DFT results

Within r²SCAN, monoclinic Sr₇Al₁₂MoO₂₄Se₂ (space group No. 8) (remark: the magnetic order is undecided) is found to have a total spin moment per formula unit of 4.00 μB. monoclinic Na₃Ce₂MnS₆ (space group No. 12) was studied in r²SCAN, where its net magnetic moment equals 6.0 μB per formula unit. Within HSE06, cubic LiCaP₇ (space group No. 198) is found to have a total magnetic moment per formula unit of 0.00 μB. Within r²SCAN, α-W₂C (space group No. 164) is found to have a total magnetic moment per formula unit of 0.00 μB. tetragonal Ag₂CdO₄ (space group No. 141) was studied in r2SCANh, where its net magnetic moment equals 0.00 μB per formula unit. orthorhombic V₁₁Fe (space group No. 71) was studied in r²SCAN, where its total magnetic moment equals 2.28 μB per formula unit. MnGa (space group C2/m) was studied in r²SCAN, where its total spin moment equals 0.00 μB/formula unit. Within r2SCAN+rVV10, orthorhombic KNdZnTe₃ (space group No. 63) (remark: 4f moments left out) is found to have a magnetic moment of 0.00 μB per formula unit. tetragonal SiO₂ (space group No. 139) was studied in r²SCAN, where its total magnetic moment equals 0.00 μB per formula unit. orthorhombic LaPd₂Al₃ (space group No. 63) was studied in r²SCAN, where its magnetic moment per formula unit equals 0.00 μB. monoclinic LuMgScHfO₆ (space group No. 4) was studied in r²SCAN, where its net magnetic moment equals 0.00 μB/formula unit. Within PBE+U, FeNO4 (space group Cmcm) is found to have a net magnetic moment per f.u. of 0.00 μB. monoclinic ThCBr (space group No. 12) was studied in r2SCAN+D4, where its total spin moment per formula unit equals 0.00 μB. monoclinic C₁₄H₁₂CoN₄O₂ (space group No. 15) was studied in r2SCAN+rVV10, where its total magnetic moment equals 3.00 μB/formula unit. Within revTPSS, corundum-type Ti₂O₃ (space group No. 167) is found to have a net moment of 0.00 μB/formula unit. monoclinic Ga₅Ge₃ (space group No. 5) was studied in r²SCAN, where its magnetic moment per formula unit equals 0.00 μB. EuGe2-type CaSi₂ (space group No. 164) was studied in r²SCAN, where its net moment per formula unit equals 0.00 μB. Within r2SCAN+U, cubic NaMnF₃ (space group No. 221) is found to have a net moment per formula unit of 0.00 μB. tetragonal Y₅Zr₄ (space group No. 139) was studied in r²SCAN, where its net magnetic moment equals 0.00 μB/formula unit. Within r2SCAN+U, cubic Fr₂NaUCl₆ (space group No. 225) is found to have a net magnetic moment per f.u. of 3.0 μB. NbTeF2 (space group P2/m) was studied in r2SCAN+rVV10, where its total magnetic moment equals 0.00 μB/formula unit. Within r2SCAN+rVV10, InSb3 (space group R-3m) is found to have a total spin moment of 0.00 μB/formula unit. orthorhombic Cr₂ZrGeS₆ (space group No. 43) was studied in r2SCAN+rVV10, where its magnetic moment equals 6.0 μB/formula unit. trigonal Fe₂Ni (space group No. 164) was studied in r²SCAN, where its total magnetic moment equals 6.35 μB per formula unit.